Computed values

Formula	Space group	Case	Method	Result
monoclinic La3Pd4Si2	C2/m	-	r²SCAN	elastic constant (C11) 102 GPa; elastic constant (C12) 67.2 GPa; elastic constant (C13) 66.1 GPa; elastic constant (C22) 143 GPa; elastic constant (C23) 68.6 GPa; elastic constant (C33) 118 GPa
rhombohedral ZrSe2	R-3m	600 K	r2SCAN+rVV10	lattice thermal conductivity within one 100 nm grain (a) 3.5 W/(m K); lattice thermal conductivity within one 100 nm grain (b) 3.5 W/(m K); lattice thermal conductivity within one 100 nm grain (c) 0.66 W/(m K)
tetragonal Nb2Ni2Pt	P4/mbm	-	r²SCAN	states at Fermi level with spin-orbit coupling 0.69 per eV per atom; cohesive energy with spin-orbit coupling 5.80 eV/atom
rhombohedral IrSe2F	R3m	-	r2SCAN+rVV10 shifted to the HSE06 gap	theoretical onset above band gap 0.21 eV; onset of direct absorption at 10 per μm 2.59 eV; direct absorption at 589 nm 0.00 per μm; efficiency of an ideal solar cell 0.5 μm thick by direct absorption 11.9 %
MgRuGa	Pmmm	-	r²SCAN	plasma frequency 5.12 eV; rms Fermi velocity 7.28 ×10⁵ m/s; resistivity times mean free path 14.6 ×10⁻¹⁶ Ω m²; lowest plasma frequency 4.02 eV; highest plasma frequency 6.74 eV; resistivity times mean free path along best axis 9.49 ×10⁻¹⁶ Ω m²
monoclinic ZrTaSe4	C2/m	-	r2SCAN+rVV10	exfoliation energy 21.6 meV/Å²; exfoliation energy 82 meV/atom; exfoliation energy from a better stacking 21.9 meV/Å²; layer states at Fermi level 0.35 per eV per atom; layer work function 5.01 eV
(112) tetragonal Zn2SeS surface	P-4m2	outermost layer Zn2SeS, subsurface Zn2SeS	r²SCAN	tensile surface stress averaged over directions 0.3 N/m
tetragonal YAuOTe	P4/nmm	-	HSE06	theoretical least direct gap 1.47 eV; theoretical band gap with spin-orbit coupling 1.21 eV; theoretical least direct gap with spin-orbit coupling 1.26 eV